crystal, symmetry, functional, result
Sr2Ir2GaGe (strontium iridium gallium germanide), #99, vdW-DF-cx, unit-cell volume 134.9 Å³; number of formula units Z 1
LaNi8P2 (lanthanum nickel phosphide), #12, DFT (r2SCAN), unit-cell volume (Z = 2) 274.8 Å³; volume per atom 12.49 Å³
Pd3Ag2 intermetallic, #123, DFT-PBEsol, unit-cell volume 153.2 Å³; number of formula units Z 2
SnSTe, #186, r2SCAN+rVV10, unit-cell volume (Z = 2) 163.1 Å³
Sc3HfN (scandium hafnium nitride), #164, DFT (r2SCAN), unit-cell volume 188.8 Å³; number of formula units Z 2
PdPt3Sn8 intermetallic, #221, DFT (r2SCAN), unit-cell volume (Z = 1) 274.0 Å³
NaLiMnI4 (sodium lithium manganese iodide), #82, r2SCAN+rVV10, unit-cell volume 542.5 Å³; number of formula units Z 2; volume per atom 38.75 Å³
HfMoN (hafnium molybdenum nitride), #156, DFT-PBEsol, unit-cell volume 40.36 Å³; number of formula units Z 1
SnMg, Fm-3m, optB86b-vdW, unit-cell volume 210.8 Å³; number of formula units Z 4
Hf3Ga2 intermetallic, #127, DFT-PBE, unit-cell volume (Z = 2) 194.2 Å³
Sn5SiGe6, #157, DFT-PBEsol, unit-cell volume (12 atoms) 325.7 Å³
LaYTiO5 (lanthanum yttrium titanium oxide), #14, r2SCAN+rVV10, unit-cell volume 384.6 Å³; number of atoms in the cell 32